First-principles data

Co₆₂B₁₇Fe₁₄Ni₇ metallic glass
functional: r2SCAN
remark: a learned potential made the glass
vibrational entropy at 300 K: 3.15 k_B per atom
zero-point energy: 45.8 meV/atom

Ti₂AlC MAX phase in P6₃/mmc
functional: r2SCAN+DMFT at 600 K with a fixed double counting
magnetic ions' share of the states at the poorer edge of the gap by DMFT, taken as 0 if there is no gap or a wide band sets it: 0.00 %
electronic heat capacity coefficient by DMFT: 3.12 mJ/(mol K²)
experiment: Sommerfeld coefficient 4.6 mJ/(mol K²) (MAX phase, low-temperature heat capacity)

TiPd₂ intermetallic in I4/mmm, +1% uniaxial strain along [100]
functional: PBEsol+DMFT
electronic heat capacity coefficient γ: 5.226 mJ/(mol K²)

V₂RuGa intermetallic in Immm
functional: r2SCAN
energy above hull: 86 meV/atom
cohesive energy: 4.96 eV/atom
states at Fermi level: 0.88 per eV per atom
unenhanced Sommerfeld coefficient: 8.32 mJ/(mol K²)
density: 8.39 g/cm³

Mo₂RhCu intermetallic in P4/mmm
functional: PBEsol+DMFT
electronic heat capacity coefficient γ: 12.560 mJ/(mol K²)

Cr₂MnCo intermetallic in F4̄3m
functional: r2SCAN
energy above hull: 120 meV/atom
cohesive energy: 3.71 eV/atom
states at Fermi level: 0.78 per eV per atom
unenhanced Sommerfeld coefficient: 7.40 mJ/(mol K²)
density: 7.26 g/cm³

Ca₃PdIn₃Sn₂ intermetallic in P6̄2m
functional: r2SCAN
energy above hull: 0.0 meV/atom
cohesive energy: 3.36 eV/atom
states at Fermi level: 0.27 per eV per atom
unenhanced Sommerfeld coefficient: 5.67 mJ/(mol K²)
density: 5.89 g/cm³
formation energy with spin-orbit coupling: -0.686 eV/atom

Ba2CoRuO6 in C2/m
functional: r2SCAN+U
isochoric heat capacity (50 K): 40 J/(mol K)
isochoric heat capacity (100 K): 92 J/(mol K)
isochoric heat capacity (200 K): 163 J/(mol K)
isochoric heat capacity (298 K): 200 J/(mol K)
isochoric heat capacity (600 K): 234 J/(mol K)
isochoric heat capacity (1000 K): 244 J/(mol K)